DFT results

1. C9H16ClNO5 (P-1): r2SCAN+rVV10 unit cell volume (64 atoms) 564.5 Å³
2. SrAg2Pb2 intermetallic (P4/nmm): HSEsol unit cell volume (Z = 2) 267.6 Å³
3. ordered Cd0.25Zn0.5Hg0.25Te (I-4): SevenNet-l3i5 (machine-learned potential) volume of the unit cell (16 atoms) 526.6 Å³
4. SrLaVO4 (strontium lanthanum vanadium oxide) (C2): r2SCAN+U unit cell volume (Z = 4) 380.0 Å³